DFT results

Ti5TaC6 (C2/m) by r2SCAN meta-GGA -> elastic stiffness C44 212 GPa, elastic stiffness C55 211 GPa, elastic stiffness C66 208 GPa, elastic stiffness C15 -3.8 GPa, elastic stiffness C25 4.8 GPa, elastic stiffness C35 -0.1 GPa
Cd<sub>2</sub>(AsO<sub>4</sub>)F (C2/c) by r2SCAN meta-GGA -> elastic stiffness C46 2.2 GPa
(H3O)HSO4 (P21/c) by r2SCAN+rVV10 -> elastic stiffness C46 -1.6 GPa
TiNb<sub>2</sub>Ge<sub>6</sub> (C222) by r2SCAN meta-GGA -> elastic stiffness C11 295 GPa, elastic stiffness C12 54.2 GPa, elastic stiffness C13 61.7 GPa, elastic stiffness C22 288 GPa, elastic stiffness C23 68.7 GPa, elastic stiffness C33 373 GPa
monoclinic C₁₂H₉EuN₂O₈ (Cc) by r2SCAN+rVV10 -> elastic stiffness C11 38.6 GPa, elastic stiffness C12 16.8 GPa, elastic stiffness C13 18.7 GPa, elastic stiffness C22 48.3 GPa, elastic stiffness C23 20.6 GPa, elastic stiffness C33 26.3 GPa
Ba5Sr5In2 (C2/m) by r2SCAN meta-GGA -> elastic stiffness C44 9.8 GPa, elastic stiffness C55 7.2 GPa, elastic stiffness C66 8.2 GPa, elastic stiffness C15 0.1 GPa, elastic stiffness C25 0.2 GPa, elastic stiffness C35 -0.6 GPa
Ca<sub>2</sub>HfMoO<sub>6</sub> (P2<sub>1</sub>/c) by r2SCAN+U -> elastic stiffness C11 267 GPa, elastic stiffness C12 150 GPa, elastic stiffness C13 90.1 GPa, elastic stiffness C22 305 GPa, elastic stiffness C23 90.0 GPa, elastic stiffness C33 335 GPa
τ-boride Ni<sub>21</sub>Sn<sub>2</sub>B<sub>6</sub> by r2SCAN meta-GGA -> elastic stiffness C11 339 GPa, elastic stiffness C12 184 GPa, elastic stiffness C44 93.6 GPa
CsMnF<sub>4</sub>·2H<sub>2</sub>O (C2/c) by r2SCAN+U -> elastic stiffness C46 3.0 GPa
Sc2WFe3 (P63/mmc) by r2SCAN meta-GGA -> elastic stiffness C11 202 GPa, elastic stiffness C12 72.2 GPa, elastic stiffness C13 90.6 GPa, elastic stiffness C33 192 GPa, elastic stiffness C44 38.8 GPa
Hf<sub>3</sub>NiIr<sub>2</sub>Al<sub>3</sub> (P-62m) by r2SCAN meta-GGA -> elastic stiffness C11 281 GPa, elastic stiffness C12 115 GPa, elastic stiffness C13 150 GPa, elastic stiffness C33 204 GPa, elastic stiffness C44 121 GPa
C<sub>4</sub>H<sub>20</sub>MnN<sub>2</sub>O<sub>10</sub>S<sub>2</sub> (P-1) by r2SCAN+U+rVV10 -> elastic stiffness C45 -4.1 GPa, elastic stiffness C46 0.3 GPa, elastic stiffness C56 -5.4 GPa
SrFe<sub>2</sub>(SO<sub>3</sub>)<sub>4</sub> (P2/m) by r2SCAN+U -> elastic stiffness C46 -3.4 GPa
Ti<sub>2</sub>VO<sub>2</sub>(PO<sub>4</sub>)<sub>2</sub> (P2<sub>1</sub>/c) by r2SCAN+U -> elastic stiffness C46 -1.1 GPa
CuAlBr<sub>4</sub> (cuprous aluminum tetrabromide) (P-42c) by r2SCAN+rVV10 and r2SCAN -> elastic stiffness C11 25.4 GPa, elastic stiffness C12 9.5 GPa, elastic stiffness C13 17.2 GPa, elastic stiffness C33 31.9 GPa, elastic stiffness C44 15.9 GPa, elastic stiffness C66 8.9 GPa
Sc2SbSe (Pmmn) by r2SCAN meta-GGA -> elastic stiffness C44 64.8 GPa, elastic stiffness C55 41.2 GPa, elastic stiffness C66 62.0 GPa
Ca2Rh4ZnSb3 (P-4m2) by r2SCAN meta-GGA -> elastic stiffness C11 139 GPa, elastic stiffness C12 82.3 GPa, elastic stiffness C13 106 GPa, elastic stiffness C33 162 GPa, elastic stiffness C44 34.2 GPa, elastic stiffness C66 36.2 GPa
NiFeS4 (P21/c) by r2SCAN meta-GGA -> elastic stiffness C44 92.0 GPa, elastic stiffness C55 87.5 GPa, elastic stiffness C66 88.0 GPa, elastic stiffness C15 -3.6 GPa, elastic stiffness C25 0.7 GPa, elastic stiffness C35 -0.9 GPa
Sr<sub>2</sub>CdUO<sub>6</sub> (P2<sub>1</sub>/c) by r2SCAN meta-GGA -> elastic stiffness C11 178 GPa, elastic stiffness C12 92.3 GPa, elastic stiffness C13 86.2 GPa, elastic stiffness C22 180 GPa, elastic stiffness C23 87.8 GPa, elastic stiffness C33 165 GPa
C<sub>8</sub>H<sub>34</sub>Al<sub>2</sub>N<sub>6</sub>O<sub>16</sub>P<sub>4</sub> (P-1) by r2SCAN+rVV10 -> elastic stiffness C11 41.5 GPa, elastic stiffness C12 28.3 GPa, elastic stiffness C13 30.9 GPa, elastic stiffness C22 80.1 GPa, elastic stiffness C23 34.9 GPa, elastic stiffness C33 45.3 GPa
BaV<sub>2</sub>F<sub>12</sub> (C2) by r2SCAN+rVV10 -> elastic stiffness C11 40.4 GPa, elastic stiffness C12 14.0 GPa, elastic stiffness C13 11.0 GPa, elastic stiffness C22 46.6 GPa, elastic stiffness C23 10.5 GPa, elastic stiffness C33 42.3 GPa
C<sub>9</sub>H<sub>9</sub>CuIN<sub>3</sub> (P-1) by r2SCAN+rVV10 -> elastic stiffness C24 0.1 GPa, elastic stiffness C25 0.0 GPa, elastic stiffness C26 -1.6 GPa, elastic stiffness C34 -8.0 GPa, elastic stiffness C35 -2.8 GPa, elastic stiffness C36 1.1 GPa
Nb<sub>4</sub>CoAs (P4/mcc) by r2SCAN meta-GGA -> elastic stiffness C11 333 GPa, elastic stiffness C12 122 GPa, elastic stiffness C13 132 GPa, elastic stiffness C33 338 GPa, elastic stiffness C44 102 GPa, elastic stiffness C66 106 GPa
Sr<sub>2</sub>IrCuC (P4/mmm) by r2SCAN meta-GGA -> elastic stiffness C11 116 GPa, elastic stiffness C12 20.0 GPa, elastic stiffness C13 16.5 GPa, elastic stiffness C33 370 GPa, elastic stiffness C44 14.8 GPa, elastic stiffness C66 23.2 GPa
NbV<sub>2</sub>C<sub>2</sub> (R-3m) by r2SCAN meta-GGA -> elastic stiffness C11 479 GPa, elastic stiffness C12 113 GPa, elastic stiffness C13 142 GPa, elastic stiffness C33 432 GPa, elastic stiffness C44 91.9 GPa, elastic stiffness C14 -21.7 GPa
HfZrAu<sub>2</sub>Ga<sub>2</sub> (P-6m2) by r2SCAN meta-GGA -> elastic stiffness C11 258 GPa, elastic stiffness C12 131 GPa, elastic stiffness C13 83.3 GPa, elastic stiffness C33 195 GPa, elastic stiffness C44 83.1 GPa
Ba3Au4Ge4 (Immm) by r2SCAN meta-GGA -> elastic stiffness C44 29.3 GPa, elastic stiffness C55 26.1 GPa
ordered Mg<sub>0.5</sub>Cd<sub>0.5</sub>O (Cm) by r2SCAN meta-GGA -> elastic stiffness C46 13.9 GPa
C2H5KN3O3PS2 (P-1) by r2SCAN+rVV10 -> elastic stiffness C11 31.7 GPa, elastic stiffness C12 14.5 GPa, elastic stiffness C13 12.3 GPa, elastic stiffness C22 23.9 GPa, elastic stiffness C23 7.9 GPa, elastic stiffness C33 30.2 GPa
alpha-BIBO (C2) by r2SCAN meta-GGA -> elastic stiffness C11 214 GPa, elastic stiffness C12 67.8 GPa, elastic stiffness C13 66.1 GPa, elastic stiffness C22 46.3 GPa, elastic stiffness C23 10.4 GPa, elastic stiffness C33 131 GPa
monoclinic Sr₄FeMoO₈ (C2/m) by r2SCAN+U -> elastic stiffness C11 215 GPa, elastic stiffness C12 88.2 GPa, elastic stiffness C13 91.0 GPa, elastic stiffness C22 230 GPa, elastic stiffness C23 90.0 GPa, elastic stiffness C33 214 GPa
Cu<sub>3</sub>Au<sub>12</sub>In (P4/mmm) by r2SCAN meta-GGA -> elastic stiffness C11 166 GPa, elastic stiffness C12 138 GPa, elastic stiffness C13 137 GPa, elastic stiffness C33 163 GPa, elastic stiffness C44 22.0 GPa, elastic stiffness C66 25.2 GPa